Simulation summary

Task: estimate the r²SCAN result for Nb$_2$K$_4$Si$_8$O$_{23}$ (P$\bar{1}$).
Answer: valence-band separation E$_{v1}$ − E$_{v2}$ 0.02 eV

Task: estimate the r²SCAN with HSE06 band edges result for a N substitutional on O in BaAl$_2$O$_7$B$_2$ (R32) (18f site, fractional coordinates 0.03, 0.57, 0.93).
Answer: donor level (+1/0) above E$_v$ 0.96 eV, donor ionization energy (+1/0) 5.43 eV, acceptor ionization energy (0/−1) 3.17 eV and acceptor level (0/−1) below E$_c$ 3.21 eV

Q: What does r²SCAN give for Ag4ZnCdAl2Te8 (C2)?
A: The V/N is 31.1 Å³/atom.

Q: What does HSE give for conduction-band electrons in MoTmO$_4$Cl (C2/m)?
A: The S at carrier concentration 1e+18 cm⁻³ and T = 900 K is -682 μV/K, the S at carrier concentration 1e+19 cm⁻³ and T = 900 K is -484 μV/K, the S at carrier concentration 1e+20 cm⁻³ and T = 900 K is -289 μV/K and the S at carrier concentration 1e+21 cm⁻³ and T = 900 K is -117 μV/K.

Task: estimate the GGA-PBEsol result for Ni$_4$Pd$_3$Co$_2$ (C2/m).
Answer: a 10.80 Å, length of lattice vector b 3.612 Å, cell parameter along the c axis 5.775 Å, volumetric mass density 10.39 g/cc, mean nearest-neighbour (NN) spacing 2.466 Å and interaxial angle β in the conventional cell 107.6 degrees

Task: estimate the r²SCAN result for TiCdBaSe$_4$ (P2$_1$/m) (remark: doubtful).
Answer: electron effective mass m* 1.68 m0

Task: estimate the r²SCAN+rVV10 with HSE06 band edges result for C2/c Ta2O5(110) on Fd-3m Si(100).
Answer: E$_v$(Ta$_2$O$_5$) - E$_v$(Si) -3.24 eV and E$_c$(Ta$_2$O$_5$) - E$_c$(Si) 0.335 eV
In the lab, the interface of Si with Ta2O5 shows a valence band offset of 3.25 eV (Si's edge is the higher, film, XPS) and a conduction band offset of 0.77 eV (Ta2O5's edge is the higher).

Task: estimate the r²SCAN+rVV10 result for HgK$_3$Cs$_3$Cl$_8$ (R$\bar{3}$m).
Answer: main component V$_{zz}$ of the EFG tensor at Cs -10.1 ×10²¹ V/m², EFG asymmetry parameter η at the Cs site 0.30, Cs NQCC (absolute value) 0.842 MHz, position of the highest-frequency peak in the cesium NQR spectrum 0.179 MHz, main component V$_{zz}$ of the EFG tensor at K 1.36 ×10²¹ V/m² and EFG asymmetry parameter η at the K site 0.40

Q: What does r²SCAN+rVV10 give for cubic SnK$_2$Cl$_6$?
A: The Pugh's ratio B/G is 1.93, the longitudinal wave velocity is 3.45 km/s, the v$_t$ is 1.91 km/s, the average speed of sound is 2.13 km/s, the θ$_D$ is 211 K and the amorphous limit of the lattice thermal conductivity is 0.45 W m-1 K-1.

Task: estimate the HSE result for K2Pd(CN)4 (P21/c).
Answer: ε$_{inf}$ 2.32, index of refraction (n) 1.52, birefringence 0.204, sub-bandgap reflectance 0.043 and electronic polarizability α$_e$ 16.3 Å³ per formula unit

Q: What does r²SCAN give for D03 NiFe$_3$(211) surface?
A: The surface formation energy is 2.55 J m-2.

Q: What does LAK give for InTi$_3$B (Pm$\bar{3}$m)?
A: The heat of formation is -0.42 eV atom⁻¹.